Computed values

Task: estimate the r2SCAN+rVV10 result for Cs₂LiIrCl₆ in No. 164.
Answer: volume 26.1 Å^3/atom

Q: What does DFT-HSE06 give for C6H12Cl2CuN4O4 in P21/c?
A: The largest unsigned sphere-projected magnetic moment among copper sites is 0.78 Bohr magnetons.

Q: What does DFT-r2SCAN give for ScZr₂Fe in No. 71?
A: The antiferromagnetic ordering temperature is 303 K, the mean-field ordering temperature is 417 K, the θ_CW is 120 K and the energy width of the spin-wave spectrum is 214 meV.

Q: What does PBEsol0 give for In2SnTe in I-42d (remark: doubtful)?
A: The calculated widest gap in the density of states around E_F is 0.659 eV and the calculated occupied-unoccupied gap is 0.659 eV.

Q: What does DFT-r2SCAN give for the 99Ru Mössbauer spectrum of Sc3Ru2Si4 in C2/m?
A: The Ru isomer shift relative to Ru metal is -0.21 mm/s, the Ru quadrupole interaction eQV_zz is 0.39 mm/s, the electric field gradient V_zz at Ru is 5.07 ×10²¹ V/m² and the EFG asymmetry (Ru) is 0.32.

Task: estimate the DFT-r2SCAN result for VPd₂Pt₈ in No. 12.
Answer: intraband plasma frequency 3.23 eV, root-mean-square Fermi velocity 2.22 ×10⁵ m/s, bulk resistivity × electron mean free path 12.1 ×10⁻¹⁶ Ω m², minimum plasma energy ħω_p 2.98 eV, maximum plasma frequency 3.41 eV and ρ_0λ along the best axis 10.7 ×10⁻¹⁶ Ω m²

Q: What does r2SCAN+rVV10 give for tetragonal CoSn₂(101)/tetragonal BaNb₄O₆(001)?
A: The work per unit area to separate the interface into two free surfaces is 0.91 J/m^2, the minimum distance across the interface d_min is 2.32 Å and the work function difference (film minus the substrate) is 1.30 eV.

Task: estimate the HSE06+D3(BJ) result for ordered GaSe₀.₅S₀.₅ in No. 160 (+0.5% [11̄00] uniaxial strain).
Answer: calculated E_g (direct) 2.018 eV, strain energy 0.183 meV atom⁻¹ and axial stress under uniaxial loading (tensile positive) 0.527 GPa

Q: What does MACE-MPA-0 (machine-learned potential) give for W₂NiIr₃Co₂ in No. 6?
A: The formation energy from the elements is -0.20 eV/atom.

Task: estimate the DFT-r2SCAN result for ordered Ba₀.₄Sr₀.₆O in No. 63.
Answer: density 5.56 g/cm^3, energy relative to the most stable decomposition products 27 meV atom⁻¹ and E_coh 5.23 eV/atom

Task: estimate the DFT-r2SCAN result for Ba₃MgIn₂ in No. 123.
Answer: mean atoms-in-molecules (AIM) basin volume for Ba 32.9 Å3, mean atoms-in-molecules (AIM) basin volume for Mg 46.2 Å3 and mean atoms-in-molecules (AIM) basin volume for In 47.0 Å3

Q: What does DFT-r2SCAN give for Pr₉Ga₄ in No. 87?
A: The σ_abs/V for a small spherical nanoparticle in water at λ = 400–700 nm is 15 μm²/μm³ and the σ_abs/V for a small spherical nanoparticle in water at λ = 700–1350 nm is 4.5 μm²/μm³.

Task: estimate the r2SCAN+U result for Rb₃Mn₂Cl₄F₃ in No. 44.
Answer: energy above the hull (EAH) 34 meV atom⁻¹ and density 3.36 g/cm^3

Task: estimate the DFT-r2SCAN result for CIPS (copper indium phosphorus sulfide) in No. 9.
Answer: CB to CB+1 separation ΔE at the CBM k-point 0.39 eV, minimum splitting between the top two valence bands near the VBM 0.00 eV, hole effective mass in the lightest direction 0.71 m_e, energy separation between the VBM and the opposite-spin valence band edge 0.00 eV and VB1–VB2 splitting at the VBM 0.00 eV

Q: What does DFT-r2SCAN give for RbNa₂BO₃ in No. 59?
A: The shear modulus G is 22.3 GPa, the tensile modulus is 58.8 GPa, the Poisson's ratio (μ) is 0.32, the density is 3.32 g/cm^3, the modulus of hydrostatic compression is 54.1 GPa and the universal anisotropy index A^U is 2.4.

Q: What does r2SCAN+rVV10 give for GaSnI2Cl in Cmcm?
A: The hole effective mass along [100] is 0.42 m_e, the m_h* (∥ b) is 0.47 m_e and the c-axis hole effective mass is 0.92 m_e.